Calculated properties

Formula	Symmetry	Case	Method	Remark	Result	measured
Na2MnCl4	Pbam	-	r2SCAN	-	magnetization M 0.0 μB/atom	-
PdHgF6	R-3, No. 148	-	r2SCAN+rVV10	-	density 6.54 g/cm^3; energy above the convex hull of competing phases -40 meV atom⁻¹; cohesive energy (E_coh) 2.88 eV per atom	-
Sr2SiP4	I-42d, No. 122	-	r2SCAN	-	magnetization M 0.0 μB/atom	-
Sr2BiAlO6	Fm-3m	-	r2SCAN	-	E_form -2.5 eV per atom	-
Mo2Hf	Fd-3m, No. 227	-	r2SCAN	-	density 11.43 g/cm^3; cohesive energy (E_coh) 6.04 eV per atom; DOS at the Fermi level 0.474 per eV per atom	Mo2Hf (phase not stated): density 11.5 g/cm³ (approximate)
Pd2MgCa2	Immm, No. 71	-	r2SCAN	-	bulk modulus B_0 59 GPa	-
C	Fmmm, No. 69	free-standing 2D crystal, 1 ML	r2SCAN+rVV10	-	cleavage energy 0.4 J m-2	-
SrC2O5	C2	-	HSE06	-	cell volume per atom 14 A^3/atom	-
gamma-P3N5	-	-	LDA	without LO-TO splitting	highest optical phonon frequency at Γ 1175 cm-1	-
Li4PdPt3	P-6m2	-	r2SCAN+rVV10	-	current spin polarization (I_maj − I_min)/(I_maj + I_min) 0.0 %; rms electron velocity at the Fermi level 9.35 10⁵ m/s; lowest intraband plasma frequency over all polarization directions 3.52 eV; ρ_0λ 10.0 10⁻¹⁶ Ω m²; ρλ figure of merit along the optimum axis 7.4 10⁻¹⁶ Ω m²; resistivity × electron MFP, worst axis 34.0 10⁻¹⁶ Ω m²	-
ScBC3	Pbam, No. 55	-	PBE	-	cell volume per atom 9 A^3/atom	-
Li2IrGa3	P-3m1	-	PBEsol with the coupling to phonons	-	linear specific heat coefficient 8.12 mJ/(mol K²)	-